DFT results

We ran PBEsol+D3(BJ) on Li12BiSb3 in Pm-3m (remark: doubtful: it includes the strain energy of another functional's geometry) and found that its energy of mixing from Li3Sb and Li3Bi in the Fm-3m structure is 1.098 meV/atom.